* LiAlP₂S₆ [C2/c], mobile electrons: r²SCAN + spin-orbit coupling Seebeck coefficient at 600 K and a carrier concentration of 1e+18 cm⁻³ -684 uV/K, Seebeck coefficient at 600 K and a carrier concentration of 1e+19 cm⁻³ -486 uV/K, Seebeck coefficient at 600 K and a carrier concentration of 1e+20 cm⁻³ -288 uV/K, Seebeck coefficient at 600 K and a carrier concentration of 1e+21 cm⁻³ -95 uV/K